DFT results

Calculations on orthorhombic LaPd2As2 (space group #69) with HISS+SOC yield a unit cell volume of 384.5 Å³ and a number of atoms in the cell of 20.

With rev-vdW-DF2, we obtain for tetragonal Ti3Pd (space group #139) a unit cell volume (Z = 2) of 128.3 Å³.

With PET-OMat-S (machine-learned potential), we obtain for cubic CoAu3 (space group #221) (remark: not the ground state) a unit cell volume (Z = 1) of 66.16 Å³.

Calculations on MoTiGe2Si2 (space group F222) with DFT (PBEsol) yield a unit cell volume (24 atoms) of 344.3 Å³.

With revTPSS, we obtain for orthorhombic Ag5AuSn2 (space group #38) a unit cell volume of 290.8 Å³, a number of formula units Z of 2 and a volume per atom of 18.18 Å³.

With HISS, we obtain for monoclinic Al2Ga2N3P (space group #8) a unit cell volume of 203.1 Å³ and a number of atoms in the cell of 16.

Calculations on tetragonal MgInAlTe4 (space group #82) with HSEsol yield a unit cell volume (14 atoms) of 460.2 Å³.

Calculations on tetragonal SrCa2Au3 (space group #123) with DFT (PBEsol) yield a unit cell volume of 143.3 Å³ and a number of formula units Z of 1.

Calculations on hexagonal Ta6Si3B (space group #193) with DFT (r2SCAN) yield a unit cell volume (20 atoms) of 316.0 Å³.

With PET-OMat-S (machine-learned potential), we obtain for tetragonal Cr3CoPdNi (space group #99) a unit cell volume of 75.47 Å³ and a number of atoms in the cell of 6.

With r2SCAN+rVV10, we obtain for orthorhombic Ac4GaN5 (space group #36) a unit cell volume of 764.0 Å³, a number of formula units Z of 4 and a volume per atom of 19.10 Å³.

Calculations on orthorhombic CoB4 (space group #58) with DFT (r2SCAN) yield a unit cell volume (Z = 2) of 72.40 Å³ and a volume per atom of 7.240 Å³.

With MACE-MPA-0 (machine-learned potential), we obtain for rhombohedral Al5PAs4 (space group #160) a unit cell volume (hexagonal axes) of 684.1 Å³ and a number of formula units Z of 3.

With DFT (r2SCAN), we obtain for Be4BP (space group I-4) a unit cell volume of 110.6 Å³ and a number of formula units Z of 2.

With r2SCAN+D3(BJ)-ATM, we obtain for trigonal In2Ga2As3Sb (space group #156) a unit cell volume of 214.8 Å³ and a number of formula units Z of 1.

With DFT (PBEsol), we obtain for orthorhombic W2CrMoO12 (space group #44) a unit cell volume (Z = 2) of 436.4 Å³.

With r2SCAN+rVV10, we obtain for monoclinic VSbO5 (space group #14) a unit cell volume (Z = 4) of 301.3 Å³ and a volume per atom of 10.76 Å³.

Calculations on tetragonal LiGaS2 (space group #122) with r2SCANh yield a unit cell volume of 652.5 Å³ and a number of formula units Z of 8.

With SevenNet-l3i5 (machine-learned potential), we obtain for rhombohedral Cr3Mo3Sn2 (space group #148) a unit cell volume (hexagonal axes, Z = 6) of 734.7 Å³.

With LAK, we obtain for AlB2-type HoB2 a unit cell volume (Z = 1) of 36.21 Å³.

Calculations on monoclinic HgMnGa4Se8 (space group #5) with r2SCAN+rVV10 yield a unit cell volume of 702.2 Å³ and a number of atoms in the cell of 28.

With DFT (r2SCAN), we obtain for Na2SiSe3 (space group Cmc21) a unit cell volume (24 atoms) of 663.6 Å³.

Calculations on BaCa2SiO5 (space group P-42m) with DFT (PBEsol) yield a unit cell volume (9 atoms) of 134.5 Å³.

With DFT (r2SCAN), we obtain for tetragonal Ag2MgSiS4 (space group #121) a unit cell volume (16 atoms) of 346.7 Å³.